DFT results

crystal & space group & functional & remark & result \\
\hline
Mg$_2$SnSiO$_6$ & R3, rhombohedral & DFT (PBEsol) & - & volume of the conventional unit cell (hexagonal axes) 301.1 Å³; number of formula units Z 3; volume per atom 10.04 Å³ \\
FeNiPdPt & Pmmm, orthorhombic & DFT (r2SCAN) & - & volume of the unit cell 53.60 Å³; number of atoms in the cell 4 \\
sodium tetraselenophosphate (Na$_3$PSe$_4$) & P$\bar{4}$2$_1$c, tetragonal & MACE-MPA-0+D3(BJ) (machine-learned potential) & - & volume of the conventional unit cell (Z = 2) 371.9 Å³; volume per atom 23.24 Å³ \\
Nb$_4$Se$_3$S$_3$ & Pm, monoclinic & PET-OMat-S (machine-learned potential) & - & unit-cell volume 196.7 Å³; number of formula units Z 1 \\
CaV$_3$O$_6$ & P2$_1$/c, monoclinic & r2SCAN+U & - & conventional cell volume (Z = 8) 862.4 Å³ \\
CsErSe4 & P4/nbm & MACE-MPA-0 (machine-learned potential) & not the ground state & unit cell volume (12 atoms) 355.8 Å³ \\
Y$_2$In$_3$Ga$_3$Sb$_8$ & P3m1, trigonal & DFT (PBEsol) & - & volume of the unit cell 537.8 Å³; number of formula units Z 1 \\
LaAu2Sn2 & I4/mmm & DFT (r2SCAN) & - & conventional cell volume (Z = 2) 246.5 Å³ \\